First-principles data

SeTe₂ in R3m, No. 160
functional: r²SCAN+rVV10 and r²SCAN
strongest infrared line: 77 cm-1
strongest infrared line's intensity: 2160 km/mol
total infrared intensity: 2205 km/mol
highest polar longitudinal frequency: 205 cm-1

Se₄SnZn₂ in I-4, No. 82
functional: r²SCAN+rVV10 and r²SCAN
strongest infrared line: 185 cm-1
strongest infrared line's intensity: 316 km/mol
total infrared intensity: 1152 km/mol
highest polar longitudinal frequency: 260 cm-1